compound & space group & theory & result \\
\hline
AlMnZr & Imma & DFT-r2SCAN & shear modulus 84.7 GPa; Young's modulus 194 GPa; Poisson ratio 0.14; density 5.51 g/cm³; hydrostatic bulk modulus 90.0 GPa; universal anisotropy index 0.03 \\
Pt5Pd2Fe & P4/mmm & DFT-r2SCAN & shear modulus 80 GPa; Young's modulus 215 GPa \\
Sn2ZrO6 & P-31m & r²SCAN+rVV10 & shear modulus 102 GPa; Young's modulus 263 GPa \\
Cu6Pd12Sb & R-3 & r²SCAN+rVV10 & shear modulus 47 GPa; Young's modulus 129 GPa \\
CoMnCaC2 & I-4m2 & DFT-r2SCAN & shear modulus 63.2 GPa; Young's modulus 161 GPa; Poisson ratio 0.27; density 4.94 g/cm³; hydrostatic bulk modulus 117 GPa; universal anisotropy index 2.9 \\
Ti3NbO8 & C2/m & r²SCAN+U & shear modulus 108 GPa; Young's modulus 280 GPa; Poisson ratio 0.29; density 4.63 g/cm³; hydrostatic bulk modulus 224 GPa; universal anisotropy index 1.3 \\
PdBi3 & Pnma & r²SCAN+rVV10 & shear modulus 14 GPa; Young's modulus 39 GPa \\
scheelite-type W2DyNaO8 & I-4 & DFT-r2SCAN & shear modulus 37 GPa; Young's modulus 97 GPa \\